Crystal	Space group	System	Method	Remark	Result
La2O2(SeO4)	C2/c	at 600 K	r2SCAN	-	median phonon mean free path for heat conduction 7.9 nm; median group speed of heat-conducting phonon modes 2.4 km/s; median relaxation time of heat-carrying phonons 2.9 ps
RhSbSe	P213	interstitial H	HSE06	-	(0/+1) donor level above the valence band 1.14 eV; (0/+1) donor level below the conduction band 0.05 eV
Ta3Cr2	I4/mmm	+3.6% biaxial strain in the (001) plane, other dimensions held	r2SCAN	-	N(E) within ~0.2 eV of EF 1.210 states/eV per atom; ΔE vs. the undeformed cell 58.12 meV/atom; direction-averaged in-plane stress σip (positive for tension) 15.52 GPa
CuFr2Cl5	P4/mmm	biaxial ε∥ = -0.75%, (001) plane	r2SCAN	doubtful: the k-mesh, or the interpolation on it, may be too coarse	highest spin magnetic moment among all atomic sites 0.521 Bohr magnetons
AlGa2Ca4	R-3m	-	r2SCAN	-	ρλ product along the least favorable axis 36.8 ×10⁻¹⁶ Ω m²
C24H20CdN10O6	P-1	-	r²SCAN+rVV10 shifted to the HSE06 gap	-	long-wavelength index of refraction 1.95; optical permittivity ε_opt 3.79; refractive index at a wavelength of 589 nm 2.10; long-wavelength Δn 0.901; birefringence Δn at 589 nm 1.200; photon energy at which the direct absorption coefficient reaches 1 μm⁻¹ 3.13 eV
CuMoTeO6	P21212	-	HSE06	-	calculated min. direct gap 3.62 eV; calculated Eg (with SOC) 3.51 eV
Sc2Sb	P4/nmm	-	r2SCAN	-	formation enthalpy -0.89 eV per atom